formula & space group & method & cohesive energy E$_{coh}$ from diffusion quantum Monte Carlo [eV/atom] \\
\hline
monoclinic SiPN$_{3}$ & Cc, No. 9 & diffusion Monte Carlo on cohesion (with LDA's fixed nodes) & 5.34 \\
monoclinic Li$_{3}$C$_{2}$Br & Cm, No. 8 & diffusion Monte Carlo on cohesion (with LDA's fixed nodes) & 4.20 \\
Mg3Be4As4Se & R-3m & diffusion Monte Carlo on cohesion (with LDA's fixed nodes) & 3.30 \\
rhombohedral Rb$_{2}$Sr(SeO$_{4}$)$_{2}$ & R-3m, No. 166 & diffusion Monte Carlo on cohesion (with LDA's fixed nodes) & 4.07 \\